First-principles data

compound & space group & case & method & remark & result \\
\hline
SnZnCl6 & R-3 & - & DFT-PBEsol & - & volume 22.7 Å³ per atom \\
stannum indium sulfide & R3m & - & derived from AMSET without the carriers' screening of phonons (r2SCAN's bands fitted to HSE06's, with spin-orbit coupling), and from the phonons' Boltzmann equation (r2SCAN+rVV10) & - & peak figure of merit with holes at 600 K for the lattice scaled from 300 K 0.246 \\
half-Heusler BiPtCe & - & - & DFT-r2SCAN & - & shear modulus 37 GPa; Young's modulus 97 GPa \\
Nb2Sm2O7 & Fd-3m & double counting: following, bands: r2scan, kelvin: 600 & r2SCAN+DMFT at 600 K & 4f levels left out & magnetic ions' share of the states at the poorer edge of the gap by DMFT, taken as 0 if there is no gap or a wide band sets it 0.00 % \\
HfBa2O4 & I4/mmm & - & TASK & - & calculated band gap 4.79 eV \\
α-VO(HPO4)·2H2O & - & - & r2SCAN+U+rVV10 & - & shear modulus 26.0 GPa; Young's modulus 63.9 GPa; Poisson ratio 0.23; density 2.63 g/cm³; hydrostatic bulk modulus 34.9 GPa; universal anisotropy index 1.7 \\
Pt3TeS2Se3 & Cm & - & DFT-r2SCAN & - & density of states within about 0.4 eV of the Fermi level 0.171 states/eV per atom \\
monoclinic InVO4 & C2/m & Cd substituting for In (site 1 of 2), 1 in 4 & DFT-PBEsol & - & net spin moment of the cell 0.999 μB; largest spin moment on one atom 0.170 μB \\
Sn4Al2Ba3 & C2/m & - & DFT-r2SCAN & - & sunlight absorbed by an opaque piece 50 %; daylight through a 10 nm film 20 %; width of hyperbolic range 0.00 eV; mean interband ε2 from 800 to 2500 nm 16 \\
NiCoZr6 & I4/mmm & - & DFT-r2SCAN & - & states at the Fermi level per eV per atom of its element (Zr 4d) 0.64; states at the Fermi level per eV per atom of its element (Co 3d) 0.25; states at the Fermi level per eV per atom of its element (Ni 3d) 0.35 \\
Ga2In2MgSr & P-3m1 & - & OFR2 & - & calculated band gap 0.00 eV \\
P-4m2 AlGaAs2(112) [zincblende (110)] on I-42d ZnGeAs2(110), fit 2 & - & - & r2SCAN+rVV10 & - & work of separation 1.73 J/m²; shortest distance across 2.41 Å; interface dipole -0.07 eV \\